Simulation summary

Compound, Symmetry, Theory, Distance to the convex hull [meV/atom], Cohesion energy [eV/atom], Electronic density of states at the Fermi level N(EF) [per eV per atom], Bare Sommerfeld coefficient [mJ/(mol K²)], Density [g cm⁻³]
La2Co2In, Immm, DFT-r2SCAN, 153, 4.09, 0.96, 11.35, 7.33